Simulation summary

hexagonal RhScTi (No. 189) by PBEsol => minimum optical phonon frequency ω_min at the Γ point (imaginary modes negative) 77.68 cm-1
monoclinic Br4CsIn2Na (No. 10) by PBEsol => minimum optical phonon frequency ω_min at the Γ point (imaginary modes negative) -31.39 cm-1, one-third of the trace of the high-frequency dielectric tensor 3.999, polarization-averaged long-wavelength refractive index 2.000